First-principles data

At the r2SCAN+rVV10 level, K5O2I (space group Cmcm) shows a Bader volume averaged over K sites of 23.4 Å³, a Bader volume averaged over O sites of 24.4 Å³ and a Bader volume averaged over I sites of 60.5 Å³.

At the r2SCAN+rVV10 level, Bi2HgO4 (space group C2/m) shows a Bader volume averaged over Bi sites of 19.1 Å³, a Bader volume averaged over Hg sites of 21.8 Å³ and a Bader volume averaged over O sites of 13.7 Å³.

According to r2SCAN, scandium ruthenium gallium silicide (Sc3RuGa3Si2) (space group P-62m) has a Bader volume averaged over Sc sites of 11.3 Å³, a Bader volume averaged over Ru sites of 21.9 Å³, a Bader volume averaged over Ga sites of 16.3 Å³ and a Bader volume averaged over Si sites of 23.7 Å³.

At the r2SCAN level, BaNiSbH2 (space group P63/mmc) shows a Bader volume averaged over Ba sites of 25.1 Å³, a Bader volume averaged over Ni sites of 14.7 Å³, a Bader volume averaged over Sb sites of 31.4 Å³ and a Bader volume averaged over H sites of 7.4 Å³.

According to r2SCAN, RhPt6Cu5 (space group Immm) has a Bader volume averaged over Rh sites of 13.7 Å³, a Bader volume averaged over Pt sites of 16.7 Å³ and a Bader volume averaged over Cu sites of 10.1 Å³.

According to r2SCAN, the Mg-Co-Zn compound MgCoZn11 (space group C2/m) has a Bader volume averaged over Mg sites of 6.8 Å³, a Bader volume averaged over Co sites of 14.0 Å³ and a Bader volume averaged over Zn sites of 15.2 Å³.

According to r2SCAN+rVV10, radium yttrium silver selenide (RaYAgSe3) (space group Cmcm) has a Bader volume averaged over Ag sites of 20.3 Å³, a Bader volume averaged over Ra sites of 30.5 Å³, a Bader volume averaged over Y sites of 15.3 Å³ and a Bader volume averaged over Se sites of 33.1 Å³.

At the r2SCAN level, the Ta-Cu-Ga compound Ta2CuGa3 (space group P63/mmc) shows a Bader volume averaged over Ta sites of 16.6 Å³, a Bader volume averaged over Cu sites of 12.8 Å³ and a Bader volume averaged over Ga sites of 13.9 Å³.

At the r2SCAN+rVV10 level, CdCu2GeTeSe3 (space group Cm) shows a Bader volume averaged over Cu sites of 15.6 Å³, a Bader volume averaged over Cd sites of 21.9 Å³, a Bader volume averaged over Ge sites of 17.7 Å³, a Bader volume averaged over Te sites of 35.1 Å³ and a Bader volume averaged over Se sites of 28.8 Å³.

At the r2SCAN+rVV10 level, silver bismuth neptunium sulfide (AgBiNpS4) (space group Imma) shows a Bader volume averaged over Ag sites of 23.8 Å³, a Bader volume averaged over Bi sites of 21.7 Å³, a Bader volume averaged over Np sites of 19.2 Å³ and a Bader volume averaged over S sites of 28.9 Å³.

At the r2SCAN level, the Zr-Mo-In compound Zr6MoIn5 (space group P2/m) shows a Bader volume averaged over Zr sites of 17.6 Å³, a Bader volume averaged over Mo sites of 24.8 Å³ and a Bader volume averaged over In sites of 25.2 Å³.

At the r2SCAN level, lithium bismuth tungsten oxide (LiBiW2O8) (space group P2/c) shows a Bader volume averaged over Li sites of 3.4 Å³, a Bader volume averaged over Bi sites of 17.2 Å³, a Bader volume averaged over W sites of 9.1 Å³ and a Bader volume averaged over O sites of 14.2 Å³.